{"compound": "P-6m2 WN(0001) on R-3c Ga2O3(0001)", "method": "r2SCAN+rVV10", "remark": "this method failed a lab check: work of separation", "work of separation W_sep [J/m^2]": 2.77}
{"compound": "Y3Ir5B2", "space_group": "P4/mbm", "method": "r2SCAN meta-GGA", "energy width ΔE of the hyperbolic window [eV]": 0.00, "average imaginary part of the interband relative permittivity (800–2500 nm)": 36}
{"compound": "Ba4SrAg intermetallic", "space_group": "P2_1/m", "method": "r2SCAN meta-GGA", "remark": "elastically unstable", "stiffness matrix element C11 [GPa]": 19.3, "stiffness matrix element C12 [GPa]": 6.2, "stiffness matrix element C13 [GPa]": 6.0, "stiffness matrix element C22 [GPa]": 17.2, "stiffness matrix element C23 [GPa]": 6.5, "stiffness matrix element C33 [GPa]": 19.6}
{"compound": "ZnGa2Se2S2", "space_group": "C2", "method": "r2SCAN shifted to the HSE06 gap", "n(0)": 2.46, "optical permittivity ε_opt": 6.03, "refractive index at 589 nm": 2.60, "optical birefringence (λ → ∞)": 0.012, "refractive-index anisotropy at 589 nm": 0.014, "Abbe coefficient": 13}